Calculated properties

r2SCAN+rVV10 gives MgHg2Se2S in Cmc21 a d_NN(Mg–S) of 2.44 Å, a d_NN(Hg–S) of 2.57 Å and a d_NN(Mg–Se) of 2.57 Å. r2SCAN+rVV10 predicts that C13H11N in Pc has a d_NN(C–H) of 1.08 Å, a d_NN(C–N) of 1.34 Å and a shortest C–C distance of 1.35 Å. r2SCAN+U predicts that Fr2Li2CoO4 in P-1 has a d_NN(Co–O) of 1.77 Å, a d_NN(Li–O) of 1.92 Å and a d_NN(Fr–O) of 2.96 Å. r2SCAN+rVV10 predicts that Ag4TeCl2 in Cc has a d_NN(Ag–Cl) of 2.54 Å and a d_NN(Ag–Te) of 2.72 Å. r2SCAN+rVV10 predicts that C10H15NO3 in P21 has a d_NN(H–O) of 0.99 Å, a d_NN(C–H) of 1.09 Å, a d_NN(C–O) of 1.24 Å and a d_NN(C–N) of 1.34 Å. r²SCAN gives CrRh6Ir in P4/mmm a d_NN(Cr–Rh) of 2.68 Å, a d_NN(Rh–Ir) of 2.68 Å and a shortest Rh–Rh distance of 2.68 Å. r²SCAN predicts that ScPdSn2 in I4/mmm has a d_NN(Pd–Sn) of 2.74 Å, a d_NN(Sc–Pd) of 2.99 Å and a d_NN(Sc–Sn) of 3.10 Å. r²SCAN gives Nb4Cr2Si5 in Ibam a d_NN(Cr–Si) of 2.47 Å, a shortest Si–Si distance of 2.48 Å and a d_NN(Nb–Si) of 2.51 Å. r2SCAN+U gives NaYbNiWO6 in P21 a d_NN(W–O) of 1.82 Å, a d_NN(Ni–O) of 2.05 Å, a d_NN(Yb–O) of 2.20 Å and a d_NN(Na–O) of 2.28 Å. r²SCAN predicts that NdRu3B2 in P6/mmm has a d_NN(Ru–B) of 2.20 Å and a shortest Nd–Nd distance of 3.03 Å. r²SCAN gives Pd9AgAl2 in P4/mmm a d_NN(Pd–Al) of 2.69 Å, a shortest Pd–Pd distance of 2.71 Å and a d_NN(Pd–Ag) of 2.78 Å. r2SCAN+rVV10 gives Ba4U3S10 in I4/mmm a d_NN(U–S) of 2.62 Å and a d_NN(Ba–S) of 3.05 Å. r²SCAN predicts that Tb3Ga5 in Pnma has a shortest Ga–Ga distance of 2.60 Å and a d_NN(Tb–Ga) of 2.85 Å. r²SCAN predicts that CaNi2GeAs in I4mm has a d_NN(Ni–Ge) of 2.34 Å, a d_NN(Ni–As) of 2.35 Å and a d_NN(Ca–As) of 3.14 Å. r²SCAN gives La2PdAu3Sn2 in P3m1 a d_NN(Pd–Sn) of 2.80 Å, a d_NN(Au–Sn) of 2.90 Å and a d_NN(La–Au) of 3.08 Å. r2SCAN+rVV10 predicts that CsTlHgCl4 in P21/m has a d_NN(Hg–Cl) of 2.42 Å, a d_NN(Tl–Cl) of 3.04 Å and a d_NN(Cs–Cl) of 3.40 Å.